Calculated properties

According to r2SCAN meta-GGA, amorphous W70B18Nb12 (remark: a learned potential made the glass) has a harmonic phonon specific heat at 500 K of 0.168 kJ/(kg K) and a harmonic phonon specific heat at 600 K of 0.170 kJ/(kg K).

According to r²SCAN+rVV10, amorphous Ge30Te36Se34 (remark: a learned potential made the glass) has a harmonic phonon specific heat at 100 K of 0.193 kJ/(kg K), a harmonic phonon specific heat at 150 K of 0.225 kJ/(kg K), a harmonic phonon specific heat at 200 K of 0.240 kJ/(kg K), a harmonic phonon specific heat at 250 K of 0.248 kJ/(kg K), a harmonic phonon specific heat at 300 K of 0.252 kJ/(kg K) and a harmonic phonon specific heat at 400 K of 0.257 kJ/(kg K).

According to r²SCAN+rVV10, a-C:H (22 at.% H, density 2.063 g/cm³) (remark: a learned potential made the glass) has a harmonic phonon specific heat at 100 K of 0.155 kJ/(kg K), a harmonic phonon specific heat at 150 K of 0.311 kJ/(kg K), a harmonic phonon specific heat at 200 K of 0.486 kJ/(kg K), a harmonic phonon specific heat at 250 K of 0.667 kJ/(kg K), a harmonic phonon specific heat at 300 K of 0.846 kJ/(kg K) and a harmonic phonon specific heat at 400 K of 1.17 kJ/(kg K).

At the r²SCAN+rVV10 level, a-SiB1.875C2.188N1.188 (density 2.620 g/cm³) (remark: a learned potential made the glass) shows a harmonic phonon specific heat at 500 K of 1.22 kJ/(kg K) and a harmonic phonon specific heat at 600 K of 1.34 kJ/(kg K).

At the r²SCAN+rVV10 level, a-Al-Lu-Hf-O (cation ratio Al:Lu:Hf = 46:38:16) (remark: a learned potential made the glass) shows a harmonic phonon specific heat at 500 K of 0.424 kJ/(kg K) and a harmonic phonon specific heat at 600 K of 0.441 kJ/(kg K).

According to r²SCAN+rVV10, amorphous Si53B34H13 at 2.191 g/cm³ (remark: a learned potential made the glass) has a harmonic phonon specific heat at 100 K of 0.276 kJ/(kg K), a harmonic phonon specific heat at 150 K of 0.458 kJ/(kg K), a harmonic phonon specific heat at 200 K of 0.615 kJ/(kg K), a harmonic phonon specific heat at 250 K of 0.743 kJ/(kg K), a harmonic phonon specific heat at 300 K of 0.844 kJ/(kg K) and a harmonic phonon specific heat at 400 K of 0.985 kJ/(kg K).

According to r2SCAN meta-GGA, amorphous W74P18Pt8 (remark: a learned potential made the glass) has a harmonic phonon specific heat at 500 K of 0.155 kJ/(kg K) and a harmonic phonon specific heat at 600 K of 0.156 kJ/(kg K).

At the r2SCAN meta-GGA level, amorphous Co-B-C alloy (28 at.% B and 5 at.% C, balance Co) (remark: a learned potential made the glass) shows a harmonic phonon specific heat at 100 K of 0.217 kJ/(kg K), a harmonic phonon specific heat at 150 K of 0.322 kJ/(kg K), a harmonic phonon specific heat at 200 K of 0.393 kJ/(kg K), a harmonic phonon specific heat at 250 K of 0.440 kJ/(kg K), a harmonic phonon specific heat at 300 K of 0.473 kJ/(kg K) and a harmonic phonon specific heat at 400 K of 0.513 kJ/(kg K).

According to r²SCAN+rVV10, a-Si26.1Al7.6Zr4.2O42.9N19.3 (remark: a learned potential made the glass) has a harmonic phonon specific heat at 500 K of 0.876 kJ/(kg K) and a harmonic phonon specific heat at 600 K of 0.931 kJ/(kg K).

At the r²SCAN+rVV10 level, a-Si-B-Al-O (cation ratio Si:B:Al = 58:32:10) (remark: a learned potential made the glass) shows a harmonic phonon specific heat at 500 K of 1.04 kJ/(kg K) and a harmonic phonon specific heat at 600 K of 1.11 kJ/(kg K).

According to r²SCAN+rVV10, a-Si30.5Y9.1O32N28.4 (remark: a learned potential made the glass) has a harmonic phonon specific heat at 500 K of 0.777 kJ/(kg K) and a harmonic phonon specific heat at 600 K of 0.825 kJ/(kg K).

At the r²SCAN+rVV10 level, a-La-Si-Ti-O (cation ratio La:Si:Ti = 46:35:19) (remark: a learned potential made the glass) shows a harmonic phonon specific heat at 100 K of 0.198 kJ/(kg K), a harmonic phonon specific heat at 150 K of 0.288 kJ/(kg K), a harmonic phonon specific heat at 200 K of 0.356 kJ/(kg K), a harmonic phonon specific heat at 250 K of 0.409 kJ/(kg K), a harmonic phonon specific heat at 300 K of 0.449 kJ/(kg K) and a harmonic phonon specific heat at 400 K of 0.504 kJ/(kg K).

At the r2SCAN meta-GGA level, amorphous Co4B alloy (remark: a learned potential made the glass) shows a harmonic phonon specific heat at 100 K of 0.224 kJ/(kg K), a harmonic phonon specific heat at 150 K of 0.319 kJ/(kg K), a harmonic phonon specific heat at 200 K of 0.376 kJ/(kg K), a harmonic phonon specific heat at 250 K of 0.412 kJ/(kg K), a harmonic phonon specific heat at 300 K of 0.436 kJ/(kg K) and a harmonic phonon specific heat at 400 K of 0.463 kJ/(kg K).

At the r²SCAN+rVV10 level, a-Si-Al-Hf-O (cation ratio Si:Al:Hf = 38:33:29) (remark: a learned potential made the glass) shows a harmonic phonon specific heat at 500 K of 0.581 kJ/(kg K) and a harmonic phonon specific heat at 600 K of 0.612 kJ/(kg K).

According to r²SCAN+rVV10, a-S-Se-Ga (33 at.% Se and 18 at.% Ga, balance S) (remark: a learned potential made the glass) has a harmonic phonon specific heat at 500 K of 0.443 kJ/(kg K) and a harmonic phonon specific heat at 600 K of 0.448 kJ/(kg K).

According to r²SCAN+rVV10, amorphous In72Zn17Al11 oxide (remark: a learned potential made the glass) has a harmonic phonon specific heat at 500 K of 0.457 kJ/(kg K) and a harmonic phonon specific heat at 600 K of 0.471 kJ/(kg K).